Computed values

At the r2SCAN level, FeCoAlSi in F-43m shows a formation energy from the elements of -0.40 eV atom⁻¹.
According to r2SCAN+rVV10, CaCd2ZnSe4 in I-42m has a formation energy from the elements of -1.04 eV atom⁻¹.
According to r2SCAN, ZrRuRhGa in F-43m has a formation energy from the elements of -0.84 eV atom⁻¹.
According to r2SCAN+U, ScWF6 in R-3 has a formation energy from the elements of -3.38 eV atom⁻¹.
At the r2SCAN level, K2U3O8(IO3)4 in P-1 shows a formation energy from the elements of -1.79 eV atom⁻¹.
According to PBEsol, LuAg2In in I4/mmm has a formation energy from the elements of -0.35 eV atom⁻¹.
According to r2SCAN+rVV10, Al2TeSe2 in Cc has a formation energy from the elements of -0.81 eV atom⁻¹.
According to PET-MAD-S 1.6 (machine-learned potential), PtAg2Zn3 in P4/mmm has a formation energy from the elements of -0.25 eV atom⁻¹.
At the AM05 level, Pb4CdSe5 in I4/mmm shows a formation energy from the elements of -0.50 eV atom⁻¹.
At the r2SCAN level, Sr2Ag5Ga3 in P-4m2 shows a formation energy from the elements of -0.29 eV atom⁻¹.
According to r2SCAN, WAl in P4/nmm has a formation energy from the elements of -0.12 eV atom⁻¹.
At the PBEsol level, Sc4InSeS2 in P2/m shows a formation energy from the elements of -1.46 eV atom⁻¹.
At the r2SCAN+rVV10 level, KCmTe4 in P4/nbm shows a formation energy from the elements of -1.06 eV atom⁻¹.
At the r2SCAN level, Ti3VAl2C2 in P3m1 shows a formation energy from the elements of -0.73 eV atom⁻¹.
According to PET-OMAD-S (machine-learned potential), BaCu2AlS4 in I-42m has a formation energy from the elements of -0.97 eV atom⁻¹.
At the r2SCAN+U level, CuSbO3F in P-1 shows a formation energy from the elements of -1.44 eV atom⁻¹.